Calculated properties

Co5IrW2 (space group #38) | DFT-LDA (remark: doubtful) | unit-cell volume (16 atoms): 184.1 Å³ | volume per atom: 11.51 Å³
Mg4Ag15Al (space group P4/mmm) | r2SCAN meta-GGA | unit-cell volume: 346.2 Å³ | number of atoms in the cell: 20
Cd2STe (space group P-4m2) | DFT (PBEsol) | unit-cell volume: 117.2 Å³ | number of formula units Z: 1
CdMg4O6Zn (space group #6) | r2SCAN meta-GGA | unit-cell volume (Z = 1): 120.5 Å³ | volume per atom: 10.04 Å³